DFT results

r2SCAN gives UCo4Sn (F-43m) (+1.5% strain along [111], no Poisson relaxation) a mean distance to the closest neighbouring atom of 2.555 angstrom, a minimum first-shell distance around Co of 2.397 angstrom and a longest Co bond length in the first coordination shell of 2.500 angstrom.
r2SCAN predicts that BaSrMg2In6 (C222) (-4.5% biaxial strain in (001), no Poisson relaxation) has a mean distance to the closest neighbouring atom of 2.934 angstrom, a minimum first-shell distance around Ba of 3.496 angstrom and a longest Ba bond length in the first coordination shell of 3.819 angstrom.